Simulation summary

Q: What does DFT-r2SCAN give for KBrF6 (potassium hexafluorobromate) (space group R-3m)?
A: The hole self-trapping energy is 1.19 eV and the depth of the self-trapped hole's level is 2.73 eV.

Q: What does DFT-r2SCAN give for LiZnAlF6 (space group P2)?
A: The hole self-trapping energy is 1.37 eV.

Q: What does DFT-r2SCAN give for Cs3KF4 (space group Pm-3m)?
A: The hole self-trapping energy is 1.07 eV and the depth of the self-trapped hole's level is 4.39 eV.

Task: estimate the DFT-r2SCAN result for AgInP2O7 (silver indium diphosphate) (space group P21/c).
Answer: hole self-trapping energy 1.07 eV and depth of the self-trapped hole's level 2.17 eV

Task: estimate the r2SCAN+rVV10 result for Rb2LiLuCl6 (space group I4/m).
Answer: hole self-trapping energy 0.90 eV and depth of the self-trapped hole's level 2.80 eV